DFT results

Compound	Symmetry	Theory	Result	expt.
V2ZrB2	I4/mmm	r2SCAN	energy above the convex hull 61 meV per atom; atomization energy per atom 6.17 eV/atom; density of states at the Fermi level 0.42 per eV per atom; unrenormalised electronic heat capacity coefficient 4.95 mJ/(mol K²); theoretical density 6.13 g/cm³	-
SnV	I4/mmm	r2SCAN	energy above the convex hull 77 meV per atom; atomization energy per atom 4.02 eV/atom; density of states at the Fermi level 0.55 per eV per atom; unrenormalised electronic heat capacity coefficient 2.62 mJ/(mol K²); theoretical density 7.18 g/cm³; formation enthalpy with spin-orbit coupling -0.049 eV/atom	-
CuSc2Si2	C2/m	r2SCAN	energy above the convex hull 21 meV per atom; atomization energy per atom 5.00 eV/atom; density of states at the Fermi level 0.55 per eV per atom; unrenormalised electronic heat capacity coefficient 6.55 mJ/(mol K²); theoretical density 4.21 g/cm³	-
W3La2Si4	P21/c	r2SCAN	energy above the convex hull 143 meV per atom; atomization energy per atom 5.94 eV/atom; density of states at the Fermi level 0.37 per eV per atom; unrenormalised electronic heat capacity coefficient 7.74 mJ/(mol K²); theoretical density 9.61 g/cm³; formation enthalpy with spin-orbit coupling -0.327 eV/atom	-
Ni3Pd3Sn2	Pmmm	r2SCAN	energy above the convex hull 63 meV per atom; atomization energy per atom 4.36 eV/atom; density of states at the Fermi level 0.39 per eV per atom; unrenormalised electronic heat capacity coefficient 7.44 mJ/(mol K²); theoretical density 10.6 g/cm³; formation enthalpy with spin-orbit coupling -0.265 eV/atom	-
1T-TiSe2	P-3m1	r2SCAN+rVV10	energy above the convex hull 0.0 meV per atom; atomization energy per atom 4.74 eV/atom; density of states at the Fermi level 0.18 per eV per atom; unrenormalised electronic heat capacity coefficient 1.26 mJ/(mol K²); theoretical density 5.17 g/cm³	cohesive energy 4.49 eV per atom (heats of formation), density 5.26 g/cm³ (hexagonal)
Pd4Cu3YO12	Im-3	r2SCAN	energy above the convex hull 51 meV per atom; atomization energy per atom 4.30 eV/atom; density of states at the Fermi level 0.27 per eV per atom; unrenormalised electronic heat capacity coefficient 12.6 mJ/(mol K²); theoretical density 7.10 g/cm³	-
Rh3SrSi2	Imma	r2SCAN	energy above the convex hull 0.0 meV per atom; atomization energy per atom 5.53 eV/atom; density of states at the Fermi level 0.34 per eV per atom; unrenormalised electronic heat capacity coefficient 4.80 mJ/(mol K²); theoretical density 7.61 g/cm³	-